With r²SCAN shifted to the HSE06 gap, we obtain for orthorhombic hafnium titanate (P2_12_12, no. 18) an energy at which direct absorption first reaches 1 per micrometre of 4.39 eV, a computed optical absorption onset relative to Eg of 0.05 eV, an energy at which direct absorption first reaches 10 per micrometre of 4.68 eV, a direct absorption coefficient at 589 nm of 0.00 per μm and a photovoltaic efficiency limit of a 0.5 μm film from direct optical transitions of 0.0 %.

With DFT-PBEsol, we obtain for TbMnSb2 (P4/nmm) (-1.2% biaxial strain in the (001) plane) a lattice parameter a of 4.196 Å, a unit-cell parameter c of 10.01 Å, a D_calc of 8.617 g/cm^3, a mean distance to the closest neighbouring atom of 2.850 Å, a minimum distance from Mn to its nearest neighbors of 2.654 Å and a d_max from Mn to its first coordination shell of 3.344 Å.

With r²SCAN+rVV10, we obtain for rhombohedral K4Ac3NpTe8 (R-3m, no. 166) an atomisation energy per atom of 4.18 eV atom⁻¹, a D_calc of 5.47 g/cm^3 and a formation energy with SOC of -1.631 eV atom⁻¹.

Calculations on the F 1s core level of CrF3 (R-3c) with r²SCAN+U yield an EB referred to the valence-band maximum (VBM) of 682.93 eV.